Calculated properties

HSE06 run on SrLi2SiSSe3 in Cm finished: cell volume V (16 atoms) = 365.5 Å³
HSE06+D3 run on BrIInRb in Pnma, #62 finished: conventional cell volume = 620.0 Å³, number of atoms in the cell = 16, volume per atom = 38.75 Å³
TPSS run on NbP in P63/mmc finished: volume of the unit cell (4 atoms) = 64.04 Å³
MACE-MPA-0 (machine-learned potential) run on Al₆IrNiPt₂ in P3m1, #156 finished: unit cell volume = 156.7 Å³, number of formula units Z = 1, volume per atom = 15.67 Å³
PBEsol run on NaOH in R3m finished: unit-cell volume (hexagonal axes, 9 atoms) = 89.91 Å³
optB88-vdW run on ReSSe in P6₃mc, #186 finished: volume of the conventional unit cell (6 atoms) = 116.0 Å³
PET-OMat-S (machine-learned potential) run on Co₂Ir₁₂Ru in I4/m, #87 finished: conventional cell volume (30 atoms) = 419.8 Å³
r2SCAN run on low-temperature monoclinic BaBiO₃ in P2₁/c, #14 finished: unit-cell volume (Z = 4) = 331.4 Å³
PBE run on Co in Fm-3m finished: unit cell volume = 43.74 Å³, number of atoms in the cell = 4, volume per atom = 10.94 Å³
r2SCAN run on Ti2PtPdSi2 in Pmn21 finished: cell volume V = 176.9 Å³, number of atoms in the cell = 12
r2SCAN run on Al₄CdO₈Zn in R3m, #160 finished: unit cell volume (hexagonal axes) = 422.9 Å³, number of formula units Z = 3, volume per atom = 10.07 Å³
r2SCAN+rVV10 run on CuF₄Sc₂Te₂ in Amm2, #38 finished: cell volume = 363.1 Å³, number of formula units Z = 2
PBEsol run on Sr2CdPbS4 in P2/m finished: cell volume (Z = 1) = 197.6 Å³
r2SCAN run on CaPd3H in Pm-3m finished: conventional cell volume (Z = 1) = 70.30 Å³
HSE06 run on Nb₂Ta₂Ti in C2/m, #12 finished: unit cell volume = 178.0 Å³, number of formula units Z = 2
r2SCAN+SOC run on PdPt₂Sc in P4/mmm, #123 finished: cell volume V (4 atoms) = 62.76 Å³, volume per atom = 15.69 Å³
PET-OMat-S (machine-learned potential) run on ordered Na₀.₅Li₀.₅Se in P6₃/mmc, #194 finished: cell volume V = 186.4 Å³, number of atoms in the cell = 8
HSE06 run on Ca2CuO3 in Immm finished: unit-cell volume (Z = 2) = 149.9 Å³, volume per atom = 12.49 Å³
SOGGA11 run on In₂N₅Sc₂Y in I4/mmm, #139 finished: conventional cell volume (20 atoms) = 252.7 Å³
CHGNet 0.3.0 (machine-learned potential) run on ordered NiHf₀.₅Ti₀.₅O₃ in R3, #146 finished: cell volume (hexagonal axes) = 328.3 Å³, number of atoms in the cell = 30
r2SCAN run on F₆K₂MgNa in Fm3̄m, #225 finished: unit cell volume = 571.2 Å³, number of formula units Z = 4
PET-OMat-S (machine-learned potential) run on CdZnSSe in Cm finished: unit cell volume = 396.6 Å³, number of atoms in the cell = 16
r2SCAN+SOC run on AgMo₃ in P2/m, #10 finished: volume of the unit cell (4 atoms) = 64.02 Å³, volume per atom = 16.01 Å³
r2SCAN run on PbPdY in P6̄2m, #189 finished: cell volume V = 203.8 Å³, number of atoms in the cell = 9, volume per atom = 22.64 Å³
HSE06 run on MgNb₂O₆ in P2₁/c, #14 finished: conventional cell volume = 205.9 Å³, number of formula units Z = 2
SevenNet-0 (machine-learned potential) run on Sr5CaAg4Zn2 in C2/m finished: cell volume V = 714.0 Å³, number of formula units Z = 2
optB88-vdW run on Cu₃GaNi₃Ta in Pmmm, #47 finished: conventional cell volume (Z = 1) = 101.0 Å³, volume per atom = 12.63 Å³
SevenNet-0 (machine-learned potential) run on AgAuSn in F4̄3m, #216 finished: cell volume V = 280.6 Å³, number of atoms in the cell = 12, volume per atom = 23.39 Å³
OFR2 run on TaV in Cmmm, #65 finished: volume of the unit cell = 62.51 Å³, number of formula units Z = 2, volume per atom = 15.63 Å³
r2SCAN run on Ba₆IrPt in R3̄, #148 finished: volume of the unit cell (hexagonal axes) = 1171 Å³, number of atoms in the cell = 24
r2SCAN run on BaCaPd2O5 in P21 finished: volume of the conventional unit cell = 257.9 Å³, number of formula units Z = 2
MACE-MPA-0 (machine-learned potential) run on Pb2CdTeO6 in Fm-3m finished: cell volume V (Z = 4) = 583.2 Å³